iridium silicide (Ir3Si5) [P21/c, no. 14], small electron polaron
functional: DFT-r2SCAN
remark: no self-trapped carrier was found
trapping energy: 0.00 eV

alpha-germanium monoselenide, small hole polaron
functional: r2SCAN+rVV10
remark: no self-trapped carrier was found
trapping energy: 0.00 eV